DFT results

compound  space group  case  method  remark  result
CaO6Y2Zr  #146  Ca-site vacancy  r2SCAN with HSE06 band edges  further charges may be stable  0–0 transition energy for electron capture starting from charge state -1 4.47 eV; reorganization energy for electron capture by the q = -1 defect 1.34 eV; mean energy of the phonons coupled to electron capture by a center of charge -1 56 meV; lower bound on the Huang–Rhys factor S for electron capture in charge state -1 24.1; classical barrier for nonradiative electron capture in the -1 charge state 1.84 eV; luminescence peak if a centre of charge -1 captures an electron radiatively 3.14 eV
Sr3MgZn  Cmcm  -  r2SCAN  -  plasma frequency 3.32 eV; rms band velocity at the Fermi level 4.39 ×10⁵ m/s; ρλ 21.4 ×10⁻¹⁶ Ω m²; minimum plasma frequency 2.79 eV; maximum plasma frequency 3.58 eV; ρ_0λ along the best axis 18.7 ×10⁻¹⁶ Ω m²
Ba4O12Ta2TiZn  #123  -  r2SCAN  -  electron occupation of the 5d subshell per tantalum atom 2.4; occupied Ta 5d band centre relative to the VBM -3.80 eV; electron occupation of the 2p subshell per oxygen atom 5.1; occupied O 2p band centre relative to the VBM -2.46 eV
LaLiSi  #189  -  r2SCAN  -  minimum Li–Si interatomic distance 2.80 Å; minimum La–Si interatomic distance 3.11 Å
Tb3FeAlS7  P63  -  r2SCAN  -  square root of the c-axis mean-square displacement (MSD) of Tb at 298 K 0.092 Å; root mean square atomic displacement (Tb, ⊥ c, 298 K) 0.093 Å; square root of the c-axis mean-square displacement (MSD) of Fe at 298 K 0.094 Å; root mean square atomic displacement (Fe, ⊥ c, 298 K) 0.114 Å; square root of the c-axis mean-square displacement (MSD) of Al at 298 K 0.078 Å; root mean square atomic displacement (Al, ⊥ c, 298 K) 0.092 Å
EuGeRh2Si  #107  -  r2SCAN  -  minimum Rh–Si interatomic distance 2.37 Å; minimum Rh–Ge interatomic distance 2.47 Å; minimum Eu–Ge interatomic distance 3.19 Å
CdHgMg2Te6Zn2  #3  -2.4% biaxial strain in the (001) plane  PET-OMat-S (machine-learned potential)  -  wavenumber of the lowest-lying optical phonon at the Brillouin zone centre (negative if imaginary) 13.76 cm^-1
B5CoNdO10  #14  -  HSE06  4f levels left out  computed minimum direct band gap 5.06 eV
B2CaNiRu  #119  -  r2SCAN  -  modulus of elasticity in shear 72 GPa; Young's modulus 173 GPa
Bi2Ti3  #166  (01-12) slab, Bi termination above Ti  r2SCAN  -  E_vac − E_F 3.96 eV
MnFe8Pt3Pd4  P4mm  on the lattice of MnFe8Co3Pd4  HSE12s  doubtful: it relaxed to a cell whose proportions differ from the given one's by over 8%  net spin moment 2.21 μ_B/atom
CdO6Pt3  #65  Ga dopant on a Cd site, 1 in 4  r2SCAN+D3(BJ)-ATM  doubtful: the moment doesn't fit the electron count, so bands are partly filled on this k-mesh  net spin magnetic moment per cell 0.867 μB; highest spin moment of any atom 0.065 μB
CoGaRuTa  #216  +2% biaxial strain in the (111) plane, other dimensions held  HSE06  -  computed E_gap 0.00 eV
ZrCoGa2  Cmcm  (010) surface, 9.4 Å film  r2SCAN  -  mean nearest-neighbour distance 2.500 Å; geometric slab thickness excluding atomic radii 7.426 Å; minimum distance between any two atoms 2.441 Å
CsCl-type RuSi  Pm-3m  holes  r2SCAN + spin-orbit coupling  The undoped crystal's own electrons and holes change the coefficient by 10 μV/K or more up to 10²⁰ per cm³ at 300 K, up to 10²¹ at 600 K and up to 10²¹ at 900 K, and the second set's often at heavier doping and lower temperature too. Those values, of which some even have their sign reversed, hang on the overlap, and on giving electrons and holes the same relaxation time. HSE06 gives these bands no gap  thermopower S with 1e+18 carriers/cm³ at 600 K -11 uV/K; thermopower S with 1e+19 carriers/cm³ at 600 K -11 uV/K; thermopower S with 1e+20 carriers/cm³ at 600 K -10 uV/K; thermopower S with 1e+21 carriers/cm³ at 600 K 2 uV/K
Co2AlSi2  P-3m1  Ni substituting for Co, 1 in 18  HSE06  doubtful: it includes the strain energy of another functional's geometry  ΔE_sub -0.72 eV
MgHg2S3  Imm2  -  HSE06 + spin-orbit coupling  -  intrinsic thermopower at 900 K -555 uV/K
AsIn2  #164  -  r2SCAN+rVV10  -  average In Bader charge 0.47 e; average As Bader charge -0.94 e
GeScZr  #139  -  r2SCAN  -  lightness in the CIE L*a*b* color space 76; a* coordinate in CIELAB color space -1; b* 2; chroma C* 2
LiBaMnBi3  P4/nmm  -  r2SCAN+rVV10  -  volume 29.6 Å^3/atom
AlGaAs2(001) (P-4m2) [zincblende (100)] with an InP(100) (F-43m) overlayer, lattice match 4  -  -  HSE06  not checked against measurements  valence band offset ΔE_v (positive if lower in the substrate) -0.23 eV; conduction band offset ΔE_c (positive if lower in the substrate) -0.60 eV
I3Sc  #148  Zn dopant on a Sc site  r2SCAN+rVV10 with HSE06 band edges  further charges may be stable  number of singly occupied orbitals in the 0 charge state 1; number of singly occupied orbitals in the -1 charge state 0.00
BaClLuO6  #149  -  MACE-MPA-0 (machine-learned potential)  -  wavenumber of the lowest-lying optical phonon at the Brillouin zone centre (negative if imaginary) -532.8 cm^-1
MgNbO6Te  #163  -  r2SCAN  -  electron occupation of the 4d subshell per niobium atom 2.5; occupied Nb 4d band center relative to the Fermi level -5.58 eV; electron occupation of the 5s subshell per tellurium atom 1.1; occupied Te 5s band center relative to the Fermi level -9.60 eV; electron occupation of the 5p subshell per tellurium atom 1.4; occupied Te 5p band center relative to the Fermi level -7.45 eV